formula; symmetry; case; functional; result
NbTaSe3; P2_1/m; -; DFT-r2SCAN; 46 component of the elastic stiffness tensor in Voigt notation 17.8 GPa
AgYSrSe2S; Cmcm; -; DFT-r2SCAN; "rms vibrational amplitude of silver along a single axis at T = 0 K 0.046 Å; rms vibrational amplitude of strontium along a single axis at T = 0 K 0.049 Å; rms vibrational amplitude of yttrium along a single axis at T = 0 K 0.041 Å; rms vibrational amplitude of selenium along a single axis at T = 0 K 0.044 Å; rms vibrational amplitude of sulfur along a single axis at T = 0 K 0.052 Å"
InFe4Zr; F-43m; -; r2SCAN + spin-orbit coupling; "orbital moment per Zr atom (M ∥ a) -0.020 μ_B; orbital moment per Fe atom (M ∥ a) 0.047 μ_B"
UTlKO4; I4mm; -; DFT-r2SCAN; bandgap (r2SCAN, SOC not included) 2.07 eV
Pd4La2AsP3; P-4m2; -; DFT-HSE06; calculated electronic band gap 0.00 eV
Tl3CuZn2F9; C2/m; -; r2SCAN+U; "n(Zn 3d) per atom summed over filled states 10; occupied Zn 3d band centre relative to the VBM -4.14 eV; n(F 2p) per atom summed over filled states 5.7; occupied F 2p band centre relative to the VBM -3.31 eV"
α-VLi7N4; -; p-type carriers; r2SCAN + spin-orbit coupling; "maximum PF/τ at 300 K 5.1 ×10¹⁰ W/(m K² s); maximum PF/τ at 600 K 14 ×10¹⁰ W/(m K² s); maximum PF/τ at 900 K 27 ×10¹⁰ W/(m K² s)"
ZnCdTl2F6; P4/mmm; +1.2% (001) biaxial strain; r2SCAN+SOC; "elastic strain energy 1.862 meV per atom; mean in-plane stress (negative in compression) 1.557 GPa"
IrGaS3; P2_1/m; -; r2SCAN+rVV10 shifted to the HSE06 gap; "refractive index n (λ → ∞) 2.87; high-frequency dielectric constant 8.21; refractive index n (λ = 589 nm) 3.20; Δn(λ → ∞) 0.322; optical anisotropy Δn (589 nm) 0.459; direct optical absorption onset E_onset at 1 μm⁻¹ 2.28 eV"
AuCuNa2Te2; P-6m2; -; r2SCAN+rVV10; "n(Te 5p) per atom summed over filled states 4.9; Te 5p-band center vs. EF (occupied states) -3.51 eV"
Ti3CoBa8Si8O32; P4; -; r2SCAN+U; "n(Si 3p) per atom summed over filled states 0.9; occupied Si 3p band centre relative to the VBM -3.89 eV; n(O 2p) per atom summed over filled states 5.2; occupied O 2p band centre relative to the VBM -2.18 eV"
MoTa; -; film with its surfaces parallel to the (001) planes, ≈11-Å-thick layer, film plane {110} in the underlying cubic frame, outermost Ta exchanged for W; DFT (LDA); work function 4.87 eV